{"compound": "Zr3HfSe8", "space_group": "R-3m", "method": "r²SCAN+rVV10 and r²SCAN", "wavenumber of the most intense infrared band [cm⁻¹]": 110, "integrated intensity of the strongest infrared absorption band [km/mol]": 6091, "sum of infrared (IR) band intensities [km/mol]": 6588, "frequency of the highest polar LO mode [cm⁻¹]": 263}
{"compound": "Al4RhNiPt2Ir4", "space_group": "I4mm", "method": "LDA", "cell volume per atom [Å3/atom]": 13}
{"compound": "Ga3Ag3Y", "space_group": "P2_1/m", "method": "r2SCAN", "orbital-resolved DOS at EF for Y 4d (eV⁻¹ per Y atom)": 0.70, "orbital-resolved DOS at EF for Ag 4d (eV⁻¹ per Ag atom)": 0.051, "orbital-resolved DOS at EF for Ga 4s (eV⁻¹ per Ga atom)": 0.048, "orbital-resolved DOS at EF for Ga 4p (eV⁻¹ per Ga atom)": 0.29}
{"compound": "layered Cs3Sb2I9", "method": "optB86b-vdW", "E_f [eV per atom]": -0.9}
{"compound": "Pt2NiCo21", "space_group": "Immm", "method": "r2SCAN", "density of electronic states g(E) within roughly 0.4 eV on either side of the Fermi level [states/eV per atom]": 0.863, "DOS spin polarization near EF [%]": -70.11, "maximum local spin moment [μB]": 2.005}
{"compound": "GaPSe4", "space_group": "P-42c", "method": "HSE06+D3", "computed band gap [eV]": 2.5}
{"compound": "TcBaH9", "space_group": "P6_3/mmc", "method": "r²SCAN shifted to the HSE06 gap", "ordinary-ray index of refraction at a wavelength of 589 nm": 1.98, "RI at 589 nm (along c)": 2.04}
{"compound": "FeO", "space_group": "C2/c", "system": "at 600 K", "method": "r²SCAN+U", "50% thermal conductivity accumulation frequency [cm⁻¹]": 97, "90% thermal conductivity accumulation frequency [cm⁻¹]": 241}
{"compound": "AgSnSb", "space_group": "F-43m", "method": "r²SCAN+rVV10", "E_f [eV per atom]": 0.1}
{"compound": "Pu3PaK4O12", "space_group": "Im-3m", "method": "r²SCAN+U", "plutonium 6d occupation number per atom": 1.5, "occupied Pu 6d band center relative to the valence band maximum [eV]": -3.11, "plutonium 5f occupation number per atom": 4.6, "occupied Pu 5f band center relative to the valence band maximum [eV]": -1.84, "oxygen 2p occupation number per atom": 4.7, "occupied O 2p band center relative to the valence band maximum [eV]": -2.22}
{"compound": "Sr2AgSn", "space_group": "P4/mmm", "method": "r2SCAN", "bare intraband plasma frequency ħω_p [eV]": 3.60, "lowest principal unscreened plasma frequency [eV]": 2.63, "energy of the lowest plasmon mode [eV]": 8.54, "LSPR quality factor −ε′/ε″ (λ = 633 nm)": 0.45, "solar-weighted absorptance of an optically thick sample [%]": 42, "light transmittance τv of a 10 nm layer [%]": 39}
{"compound": "Sn3Ni12Ti", "space_group": "P4/mmm", "method": "r2SCAN", "DOS(EF) [per eV per atom]": 0.45}